Simulation summary

HSE06 predicts that rhombohedral chromium aluminum hydride (CrAlH6) [R-3] has a unit-cell volume (hexagonal axes, 24 atoms) of 203.5 Å³ and a volume per atom of 8.479 Å³.
SevenNet-l3i5+D3(BJ) (machine-learned potential) gives monoclinic C20H12Cl2N4O4 [Cc] a unit-cell volume (168 atoms) of 1754 Å³.
r2SCAN gives Ti2Ni-type Mg2Pd a unit-cell volume (Z = 32) of 1740 Å³ and a volume per atom of 18.12 Å³.
r2SCAN predicts that Y5PtIn4 [P4/mmm] has a unit-cell volume of 254.4 Å³ and a number of atoms in the cell of 10.
PBEsol gives tetragonal Ta-Nb-Ru compound Ta2Nb2Ru [I4/mmm] a unit-cell volume of 166.3 Å³, a number of formula units Z of 2 and a volume per atom of 16.63 Å³.
HSE06 predicts that CaZnGe [P63/mmc] has a unit-cell volume (Z = 2) of 132.3 Å³ and a volume per atom of 22.04 Å³.
SCAN gives tetragonal Hf-Rh-Zn-Ga compound HfRh4Zn2Ga [P4/mmm] a unit-cell volume (8 atoms) of 111.9 Å³.
PBE predicts that rhombohedral Eu2PCl [R-3m] has a unit-cell volume (hexagonal axes, 12 atoms) of 326.3 Å³ and a volume per atom of 27.19 Å³.